Simulation summary

r²SCAN gives tetragonal Gd2MoO6 in #121 a net magnetic moment of 0.00 μB per atom.
r²SCAN predicts that olivine-type Na2ZnCl4 has a rms displacement along one axis at 0 K (Na) of 0.078 Å, a rms displacement along one axis at 0 K (Zn) of 0.054 Å and a rms displacement along one axis at 0 K (Cl) of 0.066 Å.
RPBE predicts that the (421) surface of Mo2P in Pnnm has an adsorption energy of whole N2 in RPBE of -0.92 eV.
r2SCAN with HSE06 band edges gives Cl on O's site in BaMo4O8(PO4)2 in I-42m (site 8i at 0.14 0.14 0.22) (remark: further charges may be stable) an emission width at 300 K (electron capture at charge +1) of 0.58 eV.
r²SCAN predicts that tetragonal KSrAs in #129 has a formation energy of -0.96 eV per atom.
r2SCAN+rVV10 with HSE06 band edges gives Ir4Si5(100) [P21/m]/ZrO2(111) [Fm-3m] (remark: this method failed a lab check: a barrier's change between two metals on one substrate) an electron barrier of 0.836 eV and a hole barrier of 4.16 eV.
r2SCAN+rVV10 predicts that rhombohedral BaSrPdAl in #160 has a colour CIELAB (L*) of 82, a colour CIELAB (a*) of -1, a colour CIELAB (b*) of 7 and a colour CIELAB (C*) of 7.
r2SCAN shifted to the HSE06 gap predicts that triclinic Ag4B9Se9 in #2 has a refractive index at long wavelengths of 2.40, an electronic permittivity of 5.76, a refractive index at 589 nm of 2.64, a birefringence at long wavelengths of 0.162, a birefringence at 589 nm of 0.241 and an onset of direct absorption at 1 per μm of 2.19 eV.
HSE gives monoclinic GaIn3P3As in #6 a calculated smallest direct gap of 1.070 eV.
In the lab, Na4PbSi2Se6 (monoclinic) shows a density of 4.19 g/cm³ (single crystal, calculated from X-ray cell). r2SCAN+rVV10 gives monoclinic Na4PbSi2Se6 in #5 an energy above hull of 0.0 meV/atom, a cohesive energy of 3.58 eV/atom, a density of 4.29 g/cm³ and a formation energy with spin-orbit coupling of -0.989 eV/atom.
r2SCAN+U predicts that CuFeAsO6 in C2/c has an elastic constant (C46) of -2.5 GPa.
r2SCAN+rVV10 gives a BaAu2P4(011) [Fddd]/MoSe2(0001) [P63/mmc] stack a work of separation of 0.374 J/m², a shortest distance across of 2.98 Å and an interface dipole of 0.313 eV.